We ran HSE06 + spin-orbit coupling on electrons in Ba8Bi4OF2 (space group I4/mmm) and found that its S at carrier concentration 1e+18 cm⁻³ and T = 600 K is -136 uV/K, its S at carrier concentration 1e+19 cm⁻³ and T = 600 K is -308 uV/K and its S at carrier concentration 1e+20 cm⁻³ and T = 600 K is -133 uV/K.
We ran HSE06 + spin-orbit coupling on conduction-band electrons in BiSr4SbO (space group I4mm, No. 107) and found that its S at carrier concentration 1e+18 cm⁻³ and T = 600 K is -437 uV/K, its S at carrier concentration 1e+19 cm⁻³ and T = 600 K is -246 uV/K and its S at carrier concentration 1e+20 cm⁻³ and T = 600 K is -105 uV/K.
We ran r2SCAN + spin-orbit coupling on conduction-band electrons in ordered Mg0.25Hg0.25Cd0.5Se (space group I-42m, No. 121) and found that its S at carrier concentration 1e+18 cm⁻³ and T = 600 K is -317 uV/K, its S at carrier concentration 1e+19 cm⁻³ and T = 600 K is -142 uV/K and its S at carrier concentration 1e+20 cm⁻³ and T = 600 K is -46 uV/K.
When mobile holes (h⁺) in TiK2F6 (space group P-3m1, No. 164) is calculated with HSE06 + spin-orbit coupling (remark: The holes are so heavy that they may hop rather than move in bands, which the calculation assumes), the S at carrier concentration 1e+18 cm⁻³ and T = 600 K is 920 uV/K, the S at carrier concentration 1e+19 cm⁻³ and T = 600 K is 722 uV/K, the S at carrier concentration 1e+20 cm⁻³ and T = 600 K is 523 uV/K and the S at carrier concentration 1e+21 cm⁻³ and T = 600 K is 325 uV/K.
When holes in Hf2ZrPd4Sb4 (space group I-42m) is calculated with HSE06 + spin-orbit coupling, the S at carrier concentration 1e+18 cm⁻³ and T = 600 K is 667 uV/K, the S at carrier concentration 1e+19 cm⁻³ and T = 600 K is 470 uV/K, the S at carrier concentration 1e+20 cm⁻³ and T = 600 K is 279 uV/K and the S at carrier concentration 1e+21 cm⁻³ and T = 600 K is 111 uV/K.
We ran r2SCAN + spin-orbit coupling on conduction-band electrons in In4CuAg3Te8 (space group P-4, No. 81) (remark: The undoped crystal's own electrons and holes change the coefficient by 10 μV/K or more up to 10¹⁸ per cm³ at 600 K and up to 10¹⁸ at 900 K, and the second set's often at heavier doping and lower temperature too. Those values hang on the gap, and on giving electrons and holes the same relaxation time. r2SCAN usually makes a gap too narrow. HSE06 gives these bands a gap of 0.77 eV) and found that its S at carrier concentration 1e+18 cm⁻³ and T = 600 K is -226 uV/K and its S at carrier concentration 1e+19 cm⁻³ and T = 600 K is -99 uV/K.
We ran HSE06 + spin-orbit coupling on holes in NaLa2TaO6 (space group P21/c) and found that its S at carrier concentration 1e+18 cm⁻³ and T = 600 K is 806 uV/K, its S at carrier concentration 1e+19 cm⁻³ and T = 600 K is 608 uV/K, its S at carrier concentration 1e+20 cm⁻³ and T = 600 K is 410 uV/K and its S at carrier concentration 1e+21 cm⁻³ and T = 600 K is 211 uV/K.
When conduction-band electrons in NiP2Se6 (space group C2, No. 5) is calculated with r2SCAN + spin-orbit coupling (remark: The undoped crystal's own electrons and holes change the coefficient by 10 μV/K or more up to 10¹⁹ per cm³ at 300 K, up to 10²⁰ at 600 K and up to 10²¹ at 900 K, and the second set's often at heavier doping and lower temperature too. Those values hang on the gap, and on giving electrons and holes the same relaxation time. r2SCAN usually makes a gap too narrow. HSE06 gives these bands a gap of 0.56 eV), the S at carrier concentration 1e+18 cm⁻³ and T = 600 K is -4 uV/K, the S at carrier concentration 1e+19 cm⁻³ and T = 600 K is -54 uV/K, the S at carrier concentration 1e+20 cm⁻³ and T = 600 K is -257 uV/K and the S at carrier concentration 1e+21 cm⁻³ and T = 600 K is -133 uV/K.
When mobile holes (h⁺) in ordered W0.25Mo0.75Se2 (space group P-6m2, No. 187) is calculated with r2SCAN + spin-orbit coupling (remark: The undoped crystal's own electrons and holes change the coefficient by 10 μV/K or more up to 10¹⁸ per cm³ at 900 K, and the second set's often at heavier doping and lower temperature too. Those values hang on the gap, and on giving electrons and holes the same relaxation time. r2SCAN usually makes a gap too narrow), the S at carrier concentration 1e+18 cm⁻³ and T = 600 K is 589 uV/K, the S at carrier concentration 1e+19 cm⁻³ and T = 600 K is 391 uV/K, the S at carrier concentration 1e+20 cm⁻³ and T = 600 K is 200 uV/K and the S at carrier concentration 1e+21 cm⁻³ and T = 600 K is 74 uV/K.
When mobile holes (h⁺) in Cd2SO6H2 (space group C2/c, No. 15) is calculated with r2SCAN + spin-orbit coupling, the S at carrier concentration 1e+18 cm⁻³ and T = 600 K is 725 uV/K, the S at carrier concentration 1e+19 cm⁻³ and T = 600 K is 527 uV/K, the S at carrier concentration 1e+20 cm⁻³ and T = 600 K is 331 uV/K and the S at carrier concentration 1e+21 cm⁻³ and T = 600 K is 151 uV/K.
We ran HSE06 + spin-orbit coupling on holes in YBi2InO6 (space group P21/c) and found that its S at carrier concentration 1e+18 cm⁻³ and T = 600 K is 796 uV/K, its S at carrier concentration 1e+19 cm⁻³ and T = 600 K is 598 uV/K, its S at carrier concentration 1e+20 cm⁻³ and T = 600 K is 399 uV/K and its S at carrier concentration 1e+21 cm⁻³ and T = 600 K is 200 uV/K.
When electrons in Ag2GaAlSe4 (space group I-4) is calculated with HSE06 + spin-orbit coupling, the S at carrier concentration 1e+18 cm⁻³ and T = 600 K is -342 uV/K, the S at carrier concentration 1e+19 cm⁻³ and T = 600 K is -160 uV/K and the S at carrier concentration 1e+20 cm⁻³ and T = 600 K is -49 uV/K.
When mobile holes (h⁺) in UBaSi2O8 (space group Cmcm, No. 63) is calculated with r2SCAN + spin-orbit coupling (remark: The holes are so heavy that they may hop rather than move in bands, which the calculation assumes), the S at carrier concentration 1e+18 cm⁻³ and T = 600 K is 785 uV/K, the S at carrier concentration 1e+19 cm⁻³ and T = 600 K is 587 uV/K, the S at carrier concentration 1e+20 cm⁻³ and T = 600 K is 388 uV/K and the S at carrier concentration 1e+21 cm⁻³ and T = 600 K is 186 uV/K.
We ran r2SCAN + spin-orbit coupling on mobile holes (h⁺) in tetradymite (Bi2Te2S) (remark: The undoped crystal's own electrons and holes change the coefficient by 10 μV/K or more up to 10¹⁸ per cm³ at 300 K, up to 10¹⁹ at 600 K and up to 10²⁰ at 900 K, and the second set's often at heavier doping and lower temperature too. Those values, of which some even have their sign reversed, hang on the gap, and on giving electrons and holes the same relaxation time. r2SCAN usually makes a gap too narrow. HSE06 gives these bands a gap of 0.18 eV) and found that its S at carrier concentration 1e+19 cm⁻³ and T = 600 K is 227 uV/K, its S at carrier concentration 1e+20 cm⁻³ and T = 600 K is 213 uV/K and its S at carrier concentration 1e+21 cm⁻³ and T = 600 K is 86 uV/K.
We ran HSE06 + spin-orbit coupling on conduction-band electrons in ZrRb2F6 (space group P-3m1, No. 164) (remark: The electrons are so heavy that they may hop rather than move in bands, which the calculation assumes) and found that its S at carrier concentration 1e+18 cm⁻³ and T = 600 K is -811 uV/K, its S at carrier concentration 1e+19 cm⁻³ and T = 600 K is -613 uV/K, its S at carrier concentration 1e+20 cm⁻³ and T = 600 K is -415 uV/K and its S at carrier concentration 1e+21 cm⁻³ and T = 600 K is -223 uV/K.
We ran r2SCAN + spin-orbit coupling on conduction-band electrons in ThSe3 (space group P21/m, No. 11) and found that its S at carrier concentration 1e+18 cm⁻³ and T = 600 K is -650 uV/K, its S at carrier concentration 1e+19 cm⁻³ and T = 600 K is -452 uV/K, its S at carrier concentration 1e+20 cm⁻³ and T = 600 K is -258 uV/K and its S at carrier concentration 1e+21 cm⁻³ and T = 600 K is -93 uV/K.
We ran HSE06 + spin-orbit coupling on conduction-band electrons in TaCu3Te3Se (space group R3m, No. 160) and found that its S at carrier concentration 1e+18 cm⁻³ and T = 600 K is -699 uV/K, its S at carrier concentration 1e+19 cm⁻³ and T = 600 K is -501 uV/K, its S at carrier concentration 1e+20 cm⁻³ and T = 600 K is -303 uV/K and its S at carrier concentration 1e+21 cm⁻³ and T = 600 K is -115 uV/K.
We ran HSE06 + spin-orbit coupling on electrons in Ba2ZrTiS6 (space group R-3m) and found that its S at carrier concentration 1e+18 cm⁻³ and T = 600 K is -434 uV/K, its S at carrier concentration 1e+19 cm⁻³ and T = 600 K is -246 uV/K and its S at carrier concentration 1e+20 cm⁻³ and T = 600 K is -103 uV/K.
We ran r2SCAN + spin-orbit coupling on conduction-band electrons in ZnRb2H4 (space group Pnma, No. 62) and found that its S at carrier concentration 1e+18 cm⁻³ and T = 600 K is -656 uV/K, its S at carrier concentration 1e+19 cm⁻³ and T = 600 K is -458 uV/K, its S at carrier concentration 1e+20 cm⁻³ and T = 600 K is -264 uV/K and its S at carrier concentration 1e+21 cm⁻³ and T = 600 K is -89 uV/K.
When mobile holes (h⁺) in CaAu2S4O16 (space group C2/m, No. 12) is calculated with HSE06 + spin-orbit coupling (remark: The holes are so heavy that they may hop rather than move in bands, which the calculation assumes), the S at carrier concentration 1e+18 cm⁻³ and T = 600 K is 805 uV/K, the S at carrier concentration 1e+19 cm⁻³ and T = 600 K is 606 uV/K, the S at carrier concentration 1e+20 cm⁻³ and T = 600 K is 408 uV/K and the S at carrier concentration 1e+21 cm⁻³ and T = 600 K is 205 uV/K.
When conduction-band electrons in BiCaO3 (space group P21/c, No. 14) is calculated with HSE06 + spin-orbit coupling, the S at carrier concentration 1e+18 cm⁻³ and T = 600 K is -545 uV/K, the S at carrier concentration 1e+19 cm⁻³ and T = 600 K is -350 uV/K, the S at carrier concentration 1e+20 cm⁻³ and T = 600 K is -183 uV/K and the S at carrier concentration 1e+21 cm⁻³ and T = 600 K is -85 uV/K.
We ran r2SCAN + spin-orbit coupling on mobile holes (h⁺) in V2Te2O9 (space group Fdd2, No. 43) and found that its S at carrier concentration 1e+18 cm⁻³ and T = 600 K is 747 uV/K, its S at carrier concentration 1e+19 cm⁻³ and T = 600 K is 548 uV/K, its S at carrier concentration 1e+20 cm⁻³ and T = 600 K is 350 uV/K and its S at carrier concentration 1e+21 cm⁻³ and T = 600 K is 152 uV/K.
When holes in CsSCN (space group Pnma) is calculated with HSE06 + spin-orbit coupling, the S at carrier concentration 1e+18 cm⁻³ and T = 600 K is 811 uV/K, the S at carrier concentration 1e+19 cm⁻³ and T = 600 K is 612 uV/K, the S at carrier concentration 1e+20 cm⁻³ and T = 600 K is 413 uV/K and the S at carrier concentration 1e+21 cm⁻³ and T = 600 K is 211 uV/K.
We ran r2SCAN + spin-orbit coupling on electrons in Bi2TeS5 (space group Cmcm) (remark: The undoped crystal's own electrons and holes change the coefficient by 10 μV/K or more up to 10¹⁹ per cm³ at 600 K and up to 10¹⁹ at 900 K, and the second set's often at heavier doping and lower temperature too. Those values hang on the gap, and on giving electrons and holes the same relaxation time. r2SCAN usually makes a gap too narrow. HSE06 gives these bands a gap of 0.59 eV) and found that its S at carrier concentration 1e+18 cm⁻³ and T = 600 K is -286 uV/K, its S at carrier concentration 1e+19 cm⁻³ and T = 600 K is -315 uV/K, its S at carrier concentration 1e+20 cm⁻³ and T = 600 K is -143 uV/K and its S at carrier concentration 1e+21 cm⁻³ and T = 600 K is -19 uV/K.
When conduction-band electrons in β-VAgO3 (space group Cm, No. 8) is calculated with r2SCAN + spin-orbit coupling, the S at carrier concentration 1e+18 cm⁻³ and T = 600 K is -783 uV/K, the S at carrier concentration 1e+19 cm⁻³ and T = 600 K is -585 uV/K, the S at carrier concentration 1e+20 cm⁻³ and T = 600 K is -387 uV/K and the S at carrier concentration 1e+21 cm⁻³ and T = 600 K is -195 uV/K.
When conduction-band electrons in C12H12F4O8Zn (space group P-1, No. 2) is calculated with r2SCAN + spin-orbit coupling, the S at carrier concentration 1e+18 cm⁻³ and T = 600 K is -706 uV/K, the S at carrier concentration 1e+19 cm⁻³ and T = 600 K is -508 uV/K, the S at carrier concentration 1e+20 cm⁻³ and T = 600 K is -309 uV/K and the S at carrier concentration 1e+21 cm⁻³ and T = 600 K is -101 uV/K.
We ran HSE06 + spin-orbit coupling on electrons in GaGeTe (space group R-3m) and found that its S at carrier concentration 1e+18 cm⁻³ and T = 600 K is -568 uV/K, its S at carrier concentration 1e+19 cm⁻³ and T = 600 K is -371 uV/K, its S at carrier concentration 1e+20 cm⁻³ and T = 600 K is -182 uV/K and its S at carrier concentration 1e+21 cm⁻³ and T = 600 K is -44 uV/K.
We ran HSE06 + spin-orbit coupling on conduction-band electrons in PtGeS3 (space group C2/m, No. 12) and found that its S at carrier concentration 1e+18 cm⁻³ and T = 600 K is -460 uV/K, its S at carrier concentration 1e+19 cm⁻³ and T = 600 K is -267 uV/K and its S at carrier concentration 1e+20 cm⁻³ and T = 600 K is -108 uV/K.
When mobile holes (h⁺) in LiUO2(AsO4)·4H2O (space group P4/n, No. 85) is calculated with r2SCAN + spin-orbit coupling (remark: The holes are so heavy that they may hop rather than move in bands, which the calculation assumes), the S at carrier concentration 1e+18 cm⁻³ and T = 600 K is 767 uV/K, the S at carrier concentration 1e+19 cm⁻³ and T = 600 K is 569 uV/K, the S at carrier concentration 1e+20 cm⁻³ and T = 600 K is 370 uV/K and the S at carrier concentration 1e+21 cm⁻³ and T = 600 K is 166 uV/K.
We ran r2SCAN + spin-orbit coupling on conduction-band electrons in ordered CdSnSb0.5As1.5 (space group C2, No. 5) (remark: The undoped crystal's own electrons and holes change the coefficient by 10 μV/K or more up to 10¹⁸ per cm³ at 300 K, up to 10¹⁸ at 600 K and up to 10¹⁹ at 900 K, and the second set's often at heavier doping and lower temperature too. Those values hang on the gap, and on giving electrons and holes the same relaxation time. r2SCAN usually makes a gap too narrow. HSE06 gives these bands a gap of 0.11 eV) and found that its S at carrier concentration 1e+18 cm⁻³ and T = 600 K is -72 uV/K and its S at carrier concentration 1e+19 cm⁻³ and T = 600 K is -76 uV/K.
We ran r2SCAN + spin-orbit coupling on mobile holes (h⁺) in In2TeO6 (space group P321, No. 150) (remark: The holes are so heavy that they may hop rather than move in bands, which the calculation assumes) and found that its S at carrier concentration 1e+18 cm⁻³ and T = 600 K is 843 uV/K, its S at carrier concentration 1e+19 cm⁻³ and T = 600 K is 645 uV/K, its S at carrier concentration 1e+20 cm⁻³ and T = 600 K is 446 uV/K and its S at carrier concentration 1e+21 cm⁻³ and T = 600 K is 248 uV/K.
We ran r2SCAN + spin-orbit coupling on conduction-band electrons in TiP2S6 (space group Fdd2, No. 43) (remark: The undoped crystal's own electrons and holes change the coefficient by 10 μV/K or more up to 10¹⁸ per cm³ at 900 K, and the second set's often at heavier doping and lower temperature too. Those values hang on the gap, and on giving electrons and holes the same relaxation time. r2SCAN usually makes a gap too narrow. HSE06 gives these bands a gap of 2.38 eV) and found that its S at carrier concentration 1e+18 cm⁻³ and T = 600 K is -763 uV/K, its S at carrier concentration 1e+19 cm⁻³ and T = 600 K is -565 uV/K, its S at carrier concentration 1e+20 cm⁻³ and T = 600 K is -366 uV/K and its S at carrier concentration 1e+21 cm⁻³ and T = 600 K is -167 uV/K.